Computed values

- Cd0.6875Mg0.3125S0.625Te0.375/GaSb heterojunction, pseudomorphic on ZnTe(110): HSE06 with spin–orbit coupling (remark: this method failed a lab check: barrier for electrons) conduction band discontinuity ΔE_c (positive if higher in GaSb) 0.373 eV
- AlP/GaAs0.5P0.5 heterojunction, pseudomorphic on GaP(001): HSE06 with spin–orbit coupling conduction band discontinuity ΔE_c (positive if higher in GaAs0.5P0.5) 0.605 eV, valence band discontinuity ΔE_v (positive if higher in AlP) -0.994 eV, calculated bandgap of AlP 2.204 eV, calculated bandgap of GaAs0.5P0.5 1.816 eV
- In0.25Ga0.75As0.625P0.375/In0.125Ga0.875As heterojunction, pseudomorphic on GaAs(001): HSE06 with spin–orbit coupling conduction band discontinuity ΔE_c (positive if higher in In0.125Ga0.875As) -0.123 eV, valence band discontinuity ΔE_v (positive if higher in In0.25Ga0.75As0.625P0.375) -0.167 eV, calculated bandgap of In0.25Ga0.75As0.625P0.375 1.380 eV, calculated bandgap of In0.125Ga0.875As 1.089 eV
- In0.1875Al0.75Ga0.0625N/Al0.3125Ga0.6875N on In0.0625Al0.9375N(0001): HSE06 with spin–orbit coupling conduction band discontinuity ΔE_c (positive if higher in Al0.3125Ga0.6875N) 0.106 eV, calculated bandgap of In0.1875Al0.75Ga0.0625N 4.031 eV, calculated bandgap of Al0.3125Ga0.6875N 3.929 eV